rVV10 run on Sr2SeI2 (P-3m1) finished: calculated band gap = 2.7 eV
DFT-r2SCAN run on Ca4Cu3Ge (Pmm2, orthorhombic) finished: germanium electric field gradient (V_zz) = 7.68 ×10²¹ V/m², asymmetry parameter η of the Ge EFG tensor = 0.39, Ge quadrupolar coupling constant C_Q (absolute value) = 36.4 MHz, position of the highest-frequency peak in the germanium NQR spectrum = 5.99 MHz
DFT-r2SCAN run on LaCu5P3 (Cmcm, orthorhombic) finished: average volume per atom = 15 Å³/atom
DFT-HSE06 run on orthorhombic LaGaO3 (Pnma, orthorhombic) finished: ΔE_f = -2.8 eV atom⁻¹